Calculated properties

Compound & Space group & Method & Result \\
\hline
monoclinic ErAcPdSe$_{3}$ & P2$_{1}$/m, #11 & r2SCAN+rVV10 & unit-cell volume 294.7 Å³; number of atoms in the cell 12; volume per atom 24.56 Å³ \\
orthorhombic TiWCo$_{5}$RuAl$_{4}$ & Pmmm, #47 & PET-OMat-S (machine-learned potential) & unit-cell volume 152.4 Å³; number of formula units Z 1 \\